crystal  space group  functional  permittivity at 633 nm (ε1)  permittivity at 633 nm (ε2)
monoclinic Ni₃RuB₂  C2/m  r²SCAN  -6.3  17
tetragonal Sc₂Rh₅BeB₂  P4/mbm  r²SCAN  5.4  19
SrLaAu2  Fm-3m  r²SCAN  -9.3  8.7
tetragonal TiMoN₂  P4/mmm  r²SCAN  -18  14
tetragonal chromium nitride  I4₁md  r²SCAN  8.5  20
orthorhombic BaSr₂Pt  Cmcm  r2SCAN+rVV10  -5.3  10
orthorhombic AgMgSnSe₄  Imma  r2SCAN+rVV10  3.5  3.5
orthorhombic Au₄Al₃Sn  Pmm2  r²SCAN  -15  22